DFT results

Formula & Method & Interface spacing [Å] \\
\hline
Cu$_3$Au(111) on a β-silicon nitride-type Si$_3$N$_4$(0001) substrate & r²SCAN+rVV10 & 1.86 \\
Au(111) on a CeO$_2$(110) substrate & r²SCAN+rVV10 & 2.55 \\
V(110) on Hf-ended SrHfO3(101) (orthorhombic perovskite structure) & r²SCAN+rVV10 & 1.54 \\
Nb(110) on MgAl2O4(001) (spinel structure) & r²SCAN+rVV10 & 2.39 \\